formula & symmetry & method & lowest zone-centre optic mode frequency (negative when imaginary) [1/cm] \\
\hline
ZrIrPtNi & Pmmm & MACE-MPA-0 (machine-learned potential) & 113.0 \\
Mg2HgSnSe4 & Pmm2 & DFT (r2SCAN) & 30.56 \\
ZrGe & Cmcm & hybrid DFT (HSE06) & 105.2 \\
K2NiF4-type Sr$_2$VO$_4$ & - & PET-OMat-S (machine-learned potential) & 121.3 \\